spinel zinc cobaltite was studied in r2SCAN+U, where its volume equals 9 Å^3/atom.